At the r²SCAN+rVV10 level, ScSiTe3 in P-31m shows a volume of 31 Å³ per atom.
At the r2SCAN level, La3Ag2In in #164 shows a field gradient Vzz (In) of -1.88 ×10²¹ V/m², a field gradient's asymmetry (In) of 0.00, a quadrupole coupling size (In) of 35.1 MHz and a highest NQR line (In) of 5.86 MHz.
At the r²SCAN+rVV10 level, Im-3m Mo(110) on Pbca ZnAs(010) shows a shortest distance across of 2.57 Å and an interface dipole of 0.14 eV.
At the HSE06 level, Ca2ZrWO6 in #14 shows a calculated band gap of 1.4 eV.
According to r²SCAN+rVV10, Au(111) on MgTiO3(0001) (ilmenite structure) has a spacing of 2.47 Å.
At the r2SCAN level, CeNiGe2 in Cmcm shows a log moment slope with log volume of 1.17 and a hydrostatic bulk modulus of 96.1 GPa.
At the DD-RSH-CAM level, Ga incorporated on the Si sublattice in β-silicon nitride (remark: further charges may be stable) shows a zero phonon line (electron capture at charge 0) of 5.46 eV, a relaxation energy (electron capture at charge 0) of 1.03 eV, a mean phonon energy (electron capture at charge 0) of 85 meV, a lower bound on the Huang Rhys factor (electron capture at charge 0) of 12.1, a classical barrier to nonradiative capture (electron capture at charge 0) of 4.79 eV and an emission peak if radiative (electron capture at charge 0) of 4.43 eV.
At the HSE06 level, HfZr2Ru3 in #123 shows an elastic constant C33 of 403.9 GPa, an elastic constant C44 of 88.42 GPa, a Poisson's ratio (Hill average) of 0.272, a longitudinal speed of sound in a polycrystal of 5.688 km/s, a transverse speed of sound in a polycrystal of 3.186 km/s and an elastic Debye temperature of 410.2 K.
According to r2SCAN, Ag2CdSnTe3S in #1 has a formation energy of -0.3 eV per atom.
At the PBEsol level, neutral antisite Pd on the W sublattice in MgWPd6 in #123 (32-atom cell, from the pure elements) shows a formation energy of 0.3 eV.
At the r²SCAN with HSE06 band edges level, As incorporated on the P sublattice in Ag3P11 in #8 (site 2a at 0.81 0 0.04, in the growth that favours it most) shows a formation energy with Fermi level in mid gap of 0.03 eV.
At the r²SCAN+rVV10 level, P-3m1 TiSe2(0001) on P-3m1 Ta2C(0001) shows a work of separation of 2.31 J/m², a shortest distance across of 2.52 Å and a contact potential of 0.491 eV.
At the r²SCAN+rVV10 with HSE06 band edges level, Li on Ca's site in SrCa3Te4 in Cmmm (site 4f at 0.25 0.25 0.5) (remark: further charges may be stable) shows a transition level above valence band (0/-1) of 0.07 eV and a transition level below conduction band (0/-1) of 2.24 eV.
At the r²SCAN+U level, KVP2O7 in #14 shows a quadrupole coupling size (V) of 11.0 MHz and a highest NQR line (V) of 2.36 MHz.
According to r²SCAN+U, PbNiCo3O8 in #12 has an electron density of states mass of 0.66 m_e, an effective density of conduction states at 300 K of 1.4e+19 per cm³, a distance to the next conduction band of its spin of 0.34 eV, a hole mass of 1.1 m_e, a hole density of states mass of 2.3 m_e and an effective density of valence states at 300 K of 9e+19 per cm³.
At the PBEsol level, Fe6Sc2N in P4/mmm shows a volume of 12 Å³ per atom.